Simulation summary

crystal; symmetry; method; remark; result; lab value
NiThO; P4/mmm; r²SCAN; -; "density 9.80 g/cm³; cohesive energy 6.53 eV/atom; states at Fermi level 0.302 per eV per atom"; -
tetragonal monostrontium ruthenate; I4/mcm; r²SCAN; -; density 6.48 g/cm³; SrRuO3 (orthorhombic perovskite, Pnma): density 6518 kg/m³, or 6.518 g/cm³
perovskite neodymium scandium oxide; -; r2SCAN+rVV10; -; "density 6.12 g/cm³; energy above competing phases -63 meV/atom"; density 6.122 g/cm³ (perovskite, from unit-cell volume)
amorphous Si26.5Al10.1Sc2.3O39.7N21.4; -; a learned potential; -; "density 2.753 g/cm³; number density 80.619 atoms/nm³; mean coordination of the cations 4.136"; -
Sb2SiS5; P21/c; r2SCAN+rVV10; -; "density 3.49 g/cm³; energy above competing phases 56 meV/atom; cohesive energy 3.65 eV/atom"; -
Co4RuNiAl2; Cmmm; PBEsol; -; "density 8.260 g/cm³; mean distance to the nearest neighbour 2.500 Å; lattice constant a 5.072 Å; lattice constant b 7.041 Å; lattice constant c 5.060 Å; mean distance from the Ru site to its 12 nearest neighbours 2.526 Å"; -
amorphous germanium-silicon-tellurium (24 at.% Ge, 36 at.% Si and 40 at.% Te); -; r2SCAN+rVV10; a learned potential made the glass; density 4.53 g/cm³; -
Hf2GeN4; I-42d; r²SCAN; -; "density 9.043 g/cm³; mean distance to the nearest neighbour 1.916 Å; lattice constant a 7.340 Å; lattice constant c 6.621 Å; mean distance from Hf to its 8 nearest neighbours 2.434 Å; mean distance from Ge to its 8 nearest neighbours 2.410 Å"; -
CdGeTe2; P4/mmm; r²SCAN; -; "density 6.674 g/cm³; mean distance to the nearest neighbour 3.011 Å; lattice constant a 4.258 Å; lattice constant c 6.042 Å; mean distance from the Cd site to its 6 nearest neighbours 3.014 Å"; -
Sc4NbP5; I4/mmm; r²SCAN; -; "density 3.92 g/cm³; energy above competing phases 84 meV/atom; cohesive energy 5.44 eV/atom; states at Fermi level 0.30 per eV per atom"; -
CdI2-type titanium(II) chloride; -; r2SCAN+rVV10; -; "density 3.03 g/cm³; energy above competing phases 18 meV/atom; cohesive energy 4.36 eV/atom"; density 3.13 g/cm³ (298 K, printed as relative density)
Y2Cl3; C2/m; vdW-DF3-opt2; -; "density 3.73 g/cm³; energy above competing phases -57 meV/atom"; -
TiSn3Sb5; C2/m; r2SCAN+rVV10; -; "density 6.90 g/cm³; energy above competing phases 57 meV/atom; cohesive energy 3.36 eV/atom; states at Fermi level 0.46 per eV per atom"; -
Sc3IrRh2Ga3; P-62m; r²SCAN; -; "density 8.296 g/cm³; mean distance to the nearest neighbour 2.669 Å; lattice constant a 7.327 Å; lattice constant c 3.195 Å; mean distance from the Ir site to its 9 nearest neighbours 2.685 Å"; -
CaNiCo2O6; Cmcm; r²SCAN; -; "density 4.70 g/cm³; energy above competing phases -21 meV/atom; cohesive energy 5.02 eV/atom"; -
In3VO6; R3; r2SCAN+U; -; "density 6.76 g/cm³; energy above competing phases 44 meV/atom"; -